DFT results

With DFT-r2SCAN, we obtain for glaserite-type K3NaCr2O8 a static dielectric constant of 9. With DFT-PBEsol, we obtain for TaRuAs in F-43m (remark: doubtful) a static dielectric constant of 31. Calculations on LaGaSe2 in Pm with r2SCAN and r2SCAN+rVV10 yield a static dielectric constant of 21. Calculations on strontium pyrovanadate (Sr2V2O7) in C2/m with DFT-r2SCAN yield a static dielectric constant of 8. With r2SCAN and r2SCAN+rVV10, we obtain for K4CdAs2 in R-3m a static dielectric constant of 8. When Sc2O3 (Ia-3) is measured, the static permittivity is 14 (bixbyite). Calculations on cubic Sc2O3 in Ia-3 with RPBE yield a static dielectric constant of 20. With DFT-r2SCAN, we obtain for AuZn2AlTe4 in I-42m (with the lattice vectors of AgZn2AlTe4) (remark: doubtful) a static dielectric constant of 12. Calculations on ErCuS2 in Pnma with DFT-r2SCAN yield a static dielectric constant of 14. With DFT-r2SCAN, we obtain for beta-potassium silanide a static dielectric constant of 7. Calculations on Hg3AsS4Cl in P63mc with DFT-r2SCAN yield a static dielectric constant of 17. Calculations on MgCd3S4 in I-42m with DFT-r2SCAN yield a static dielectric constant of 8. With DFT-r2SCAN, we obtain for Mg3CrN4 in Pmn21 a static dielectric constant of 11. Calculations on CaVO2 in R-3m with r2SCAN+U, with HSE06's ε∞ yield a static dielectric constant of 10. With DFT-r2SCAN, we obtain for Ag2S2O7 in P-1 a static dielectric constant of 8. Measurements on ZrS2 (CdI2 type, P-3m1) find a static permittivity of 34.5 (in the basal plane, 298 K, from oscillator fit to reflectance, infrared reflectance). Calculations on ZrS2 in Pca21 with DFT-PBEsol (remark: doubtful) yield a static dielectric constant of 25. Calculations on Cu6TaNbSe8 in F-43m with DFT-r2SCAN yield a static dielectric constant of 7. With DFT-r2SCAN, we obtain for Ag3Cu3P2S8 in P1 a static dielectric constant of 10. With r2SCAN and PBEsol+U, we obtain for PdPt2F9 in C2 a static dielectric constant of 19. Measurements on MoSe2 (2H, P63/mmc) find a static permittivity of 17.8 (in the basal plane, infrared reflectivity). With r2SCAN and r2SCAN+rVV10, we obtain for 3R-MoSe2 in R3m a static dielectric constant of 13. With DFT-PBEsol, we obtain for silver aluminate (AgAlO2) in Pna21 (uniaxial [001] strain of +4.5%, laterally clamped) (remark: doubtful) a static dielectric constant of 12. Calculations on YGaIrO6 in P-31c with r2SCAN and HSE06 yield a static dielectric constant of 21. With DFT-r2SCAN, we obtain for Hf2ZrSe4S2 in Cm (remark: doubtful) a static dielectric constant of 34. Calculations on BaSnF6 in R-3 with DFT-r2SCAN yield a static dielectric constant of 9. With DFT-r2SCAN, we obtain for SrZrSi2O7 in P21/c a static dielectric constant of 11. Calculations on CsPrZnTe3 in Cmcm with r2SCAN and r2SCAN+rVV10 yield a static dielectric constant of 12.